First-principles data

We ran DFT (PBEsol) on InGaAs2 [Cm] and found that its conventional cell volume is 407.2 Å³ and its number of atoms in the cell is 16.

We ran r2SCAN meta-GGA on FO7RuTa2 [Cmmm, orthorhombic] and found that its cell volume is 257.6 Å³, its number of formula units Z is 2 and its volume per atom is 11.71 Å³.

We ran r2SCAN meta-GGA on MoTi3 [Fm-3m, cubic] and found that its unit-cell volume (16 atoms) is 264.5 Å³.

We ran r2SCAN+rVV10 on Br6HgZn2 [C2/m, monoclinic] and found that its unit cell volume is 575.5 Å³ and its number of atoms in the cell is 18.

We ran HSE06 hybrid DFT on Lu2B3C [Imm2] and found that its volume of the conventional unit cell (Z = 2) is 125.9 Å³ and its volume per atom is 10.50 Å³.

We ran DFT (PBEsol) on Cd2SSn2Te3 [P4mm, tetragonal] and found that its unit cell volume is 219.9 Å³ and its number of formula units Z is 1.

When Cs2HfTe10TiU2 [P2/m, monoclinic] is calculated with PET-OMat-S (machine-learned potential), the unit cell volume is 575.4 Å³ and the number of formula units Z is 1.

When ZnV2O6 [C2/m] is calculated with DFT (PBE), the cell volume V is 243.3 Å³ and the number of formula units Z is 2.

We ran DFT-LDA on GeSc2Se4 [Fd-3m, cubic] and found that its unit cell volume is 1385 Å³, its number of atoms in the cell is 56 and its volume per atom is 24.74 Å³.

When caesium metavanadate [Pbcm, orthorhombic] is calculated with B3LYP (remark: it relaxed far from the starting structure), the conventional cell volume is 473.2 Å³ and the number of atoms in the cell is 20.

When ZrTiNb2I12 [C2/m] is calculated with r2SCAN+D3(BJ), the cell volume is 1151 Å³ and the number of formula units Z is 2.

When SSeTe2Zn4 [Aem2, orthorhombic] is calculated with PET-MAD-S 1.6+D3(BJ) (machine-learned potential), the cell volume is 772.0 Å³ and the number of formula units Z is 4.